Calculated properties

Task: estimate the MACE-MPA-0 (machine-learned potential) result for Pt6Al3In5Si (R3).
Answer: cell volume V (hexagonal axes, Z = 3) 840.2 Å³ and volume per atom 18.67 Å³